Simulation summary

Hf8Pd3Zn in P4/mmm, No. 123 by DFT-r2SCAN → principal component of the electric field gradient at the zinc site -1.92 ×10²¹ V/m², EFG asymmetry parameter η at the Zn site 0.00, magnitude of e²qQ/h at the Zn site 5.66 MHz, Zn NQR frequency ν_NQR (highest line) 1.70 MHz
CuSiO3 in Pmma by r²SCAN+rVV10 → principal component of the electric field gradient at the copper site -9.97 ×10²¹ V/m², EFG asymmetry parameter η at the Cu site 0.01, magnitude of e²qQ/h at the Cu site 53.0 MHz, Cu NQR frequency ν_NQR (highest line) 26.5 MHz, principal component of the electric field gradient at the silicon site -2.11 ×10²¹ V/m², EFG asymmetry parameter η at the Si site 0.73
C14H26CuO20S2 in P-1, No. 2 by r²SCAN+rVV10 → principal component of the electric field gradient at the copper site -18.2 ×10²¹ V/m², EFG asymmetry parameter η at the Cu site 0.07, magnitude of e²qQ/h at the Cu site 97.1 MHz, Cu NQR frequency ν_NQR (highest line) 48.6 MHz, principal component of the electric field gradient at the sulfur site -2.59 ×10²¹ V/m², EFG asymmetry parameter η at the S site 0.10
Mn2Co2Ni2InAl in P-4m2 by DFT-r2SCAN → principal component of the electric field gradient at the cobalt site -0.67 ×10²¹ V/m², EFG asymmetry parameter η at the Co site 0.37, magnitude of e²qQ/h at the Co site 6.82 MHz, Co NQR frequency ν_NQR (highest line) 1.44 MHz, principal component of the electric field gradient at the nickel site 0.24 ×10²¹ V/m², EFG asymmetry parameter η at the Ni site 0.97
Ti5C4O in Immm, No. 71 by DFT-r2SCAN → principal component of the electric field gradient at the oxygen site 0.33 ×10²¹ V/m², EFG asymmetry parameter η at the O site 0.50, magnitude of e²qQ/h at the O site 0.207 MHz, O NQR frequency ν_NQR (highest line) 0.059 MHz
LaCu2As2O4Te2 in C2/m, No. 12 by DFT-r2SCAN → principal component of the electric field gradient at the lanthanum site -5.90 ×10²¹ V/m², EFG asymmetry parameter η at the La site 0.13, magnitude of e²qQ/h at the La site 29.4 MHz, La NQR frequency ν_NQR (highest line) 6.29 MHz, principal component of the electric field gradient at the copper site 1.29 ×10²¹ V/m², EFG asymmetry parameter η at the Cu site 0.92
InSbS4 in P2/m, No. 10 by r²SCAN+rVV10 → principal component of the electric field gradient at the indium site 3.81 ×10²¹ V/m², EFG asymmetry parameter η at the In site 0.17, magnitude of e²qQ/h at the In site 71.2 MHz, In NQR frequency ν_NQR (highest line) 11.8 MHz, principal component of the electric field gradient at the antimony site -6.42 ×10²¹ V/m², EFG asymmetry parameter η at the Sb site 0.15
SrPdZn3 in Cmcm by DFT-r2SCAN → principal component of the electric field gradient at the strontium site 3.33 ×10²¹ V/m², EFG asymmetry parameter η at the Sr site 0.12, magnitude of e²qQ/h at the Sr site 24.5 MHz, Sr NQR frequency ν_NQR (highest line) 4.09 MHz, principal component of the electric field gradient at the palladium site -4.87 ×10²¹ V/m², EFG asymmetry parameter η at the Pd site 0.35